Ti2IrAl3 (P6_3/mmc) by r2SCAN → Fermi-level DOS projected onto Ti 3d orbitals (per eV per Ti atom) 0.94, Fermi-level DOS projected onto Ir 5d orbitals (per eV per Ir atom) 0.42, Fermi-level DOS projected onto Al 3p orbitals (per eV per Al atom) 0.16
MoNiPd (Imm2) by r2SCAN → Fermi-level DOS projected onto Mo 4d orbitals (per eV per Mo atom) 0.94, Fermi-level DOS projected onto Ni 3d orbitals (per eV per Ni atom) 0.56, Fermi-level DOS projected onto Pd 4d orbitals (per eV per Pd atom) 0.29